First-principles data

Compound; Symmetry; Functional; Result
MnSi3P5; P1; DFT-r2SCAN; "cell volume V (9 atoms) 143.5 Å³; volume per atom 15.95 Å³"
GaAl2N3; Cmc2_1; MACE-MPA-0 (machine-learned potential); "cell volume V (24 atoms) 264.4 Å³; volume per atom 11.02 Å³"